1. K3VO2(SO4)2 [P21]: DFT (r2SCAN) (remark: without LO-TO splitting) highest-frequency Γ mode without LO–TO splitting 1274 cm^-1
2. Cd4S3Te [Pmn21]: DFT (PBEsol) electron effective mass m* 0.10 m₀
3. CdCrF6 [R-3]: r2SCAN+U B0 24 GPa
4. Mo4GaSe8 [I-4m2], substitutional Te on the Se site (TeSe) (3-fold site), 1 in every 16 substituted: AM05 (remark: doubtful: the cells may differ in a second way, such as a distortion that only some of them made, so their differences needn't come from the stated change) N(E) within ~0.4 eV of EF 0.432 states/eV per atom, near-EF spin polarization -8.31 %, total spin moment per cell 1.549 μB, maximum atom-resolved spin moment 0.188 μB
5. UTe2Br2 [P-1]: r2SCAN+rVV10 distance between nearest tellurium atoms 2.70 Å, closest U–Br contact distance 2.87 Å
6. Sc3Pd2Al7 [R-3m]: DFT (r2SCAN) interband ε2 at 0.5 eV 65, interband ε2 at 0.75 eV 33, interband ε2 at 1 eV 21, interband ε2 at 1.25 eV 18, interband ε2 at 1.5 eV 18, interband ε2 at 2 eV 20
7. SrB2O4 [P21/c], electron carriers: r2SCAN + SOC Seebeck coefficient α for a doping density of 1e+18/cm³ at 900 K -732 uV/K, Seebeck coefficient α for a doping density of 1e+19/cm³ at 900 K -534 uV/K, Seebeck coefficient α for a doping density of 1e+20/cm³ at 900 K -339 uV/K, Seebeck coefficient α for a doping density of 1e+21/cm³ at 900 K -161 uV/K
8. stannite Cu2HgGeS4 [I-42m], +2.25% shear strain between [001] and [110]: HSE12s+SOC computed Eg^dir 1.438 eV, elastic strain energy 1.286 meV atom⁻¹, shear stress 0.906 GPa [observed: unstrained Cu2HgGeS4 (high-temperature orthorhombic, Pmn21): band gap = 1.6 eV]
9. Ga4Al4N7P [Cm]: rMS-RPBEl computed energy separation between the highest filled and lowest empty states 0.095 eV
10. Ag2GaAlO4 [P-3m1], (10-10) facet, top layer AgO2, then GaAl: DFT (r2SCAN) filled surface-state level above Ev 0.37 eV, scalar surface stress ½ Tr f (positive if tensile) 2.0 N/m
11. Ba2SrBiO5 [Cmc21]: DFT (r2SCAN) single-crystal elastic constant C11 127 GPa, single-crystal elastic constant C12 65.6 GPa, single-crystal elastic constant C13 46.5 GPa, single-crystal elastic constant C22 140 GPa, single-crystal elastic constant C23 56.4 GPa, single-crystal elastic constant C33 73.9 GPa
12. Mg3RhPd [Cmcm]: DFT (r2SCAN) closest Mg–Rh contact distance 2.64 Å, closest Mg–Pd contact distance 2.66 Å
13. Ra2ScPaO6 [Fm-3m]: DFT (r2SCAN) VB1–VB2 splitting 0.00 eV
14. Ba2V2O7 [P-1], Ti substituting for V (5-fold site), 1 in 8: TM total spin moment per cell 1 μB, maximum atom-resolved spin moment 0.594 μB
15. AuCu2VSe4 [P-42m]: mBJ hole conductivity effective mass (directional harmonic mean) 0.616 m₀
16. HfZrAs [Pnma]: DFT (r2SCAN) interband ε2 at 0.5 eV 45, interband ε2 at 0.75 eV 30, interband ε2 at 1 eV 27, interband ε2 at 1.25 eV 27, interband ε2 at 1.5 eV 25, interband ε2 at 2 eV 18
17. La3Ir7Pd2 [R-3m]: DFT (r2SCAN) shear modulus 57.4 GPa, elastic modulus (E) 157 GPa, negative ratio of transverse to axial strain 0.36, density 14.8 g/cm^3, bulk modulus 192 GPa, elastic anisotropy index Aᵁ 0.77
18. CsGeTeS2 [P1]: DFT (r2SCAN) formation energy from the elements -0.70 eV atom⁻¹
19. Nb2NiSe2S4 [C2/m], calculated at 600 K: r2SCAN+rVV10 median heat-carrier speed in the most thermally conductive direction 2.8 km s⁻¹, τ_median of heat carriers along the axis of largest κ 9.3 ps
20. MgPb2SnSe2S2 [Cm], SL with (m, n) = (1, 1): MACE-MPA-0 (machine-learned potential) formation energy from the elements -0.68 eV atom⁻¹
21. BaZnCoF7 [P21/c]: r2SCAN+U shear modulus 30 GPa, elastic modulus (E) 78 GPa
22. TiPt3 [Pmmn]: DFT (r2SCAN) CIELAB lightness 81, a* (CIELAB colour) 0.00, b* (CIELAB color) -4, CIELAB chroma 4
23. BaSrMgAs2 [Cmc21]: DFT (LDA) computed Eg^dir 1.132 eV
24. BaSnF6 [Fm-3m], ε_biax = +0.8% in the (001) plane: PBEsol+D3 lowest q = 0 optical phonon frequency ν_opt (minus sign if imaginary) -35.36 cm^-1
25. Ba2TaMoO6 [Fm-3m], (110) surface, ending in 2 O over Ba2TaMoO2, from the bulk band edges: r2SCAN+U conduction band minimum below the vacuum level 2.94 eV
26. BaSrZn2Si2 [P-3m1]: DFT (r2SCAN) mean imaginary part of the interband dielectric function from 800 to 2500 nm 11
27. Cs3Rb2Br5 [C2/m]: r2SCAN+rVV10 closest Rb–Br contact distance 3.45 Å, closest Cs–Br contact distance 3.56 Å
28. Cu2CdSnSeTe3 [Cm], -1.5% [010] uniaxial strain: MACE-MPA-0 (machine-learned potential) elastic strain energy 1.037 meV atom⁻¹, applied uniaxial stress (σ > 0 for tension) -0.741 GPa
29. Tl3Ca2TaS6 [C2/m]: hybrid DFT (HSE06) computed lowest direct bandgap 1.52 eV, computed fundamental gap including spin–orbit effects 1.10 eV, computed SOC-corrected minimum direct gap 1.35 eV
30. UPd5Al2 [I4/mmm]: DFT (PBEsol) mean atomic volume 15.6 A^3/atom
31. Cu2MnSiSe4 [I-42m]: TASK hole conductivity effective mass (directional harmonic mean) 0.462 m₀, maximum atom-resolved spin moment 4.461 μB
32. LaRhTeO6 [P312], temperature: 300: Boltzmann equation in PET-MAD, on a structure that the potential relaxed and DFT didn't average lattice thermal conductivity at 300 K from the Boltzmann transport equation with a machine-learned potential 6.04 W/m-K, κL along the highest-κL direction (BTE, MLIP, 300 K) 6.62 W/m-K, lattice contribution to the thermal conductivity at 300 K, minimized over direction (Boltzmann equation, ML interatomic potential) 4.89 W/m-K, κL,max/κL,min at 300 K (MLIP, BTE) 1.35, average isotopically pure lattice thermal conductivity at 300 K (BTE, machine-learning potential) 6.07 W/m-K, off-diagonal fraction κOD/κL at 300 K (phonon Boltzmann transport, MLFF) 3.04 %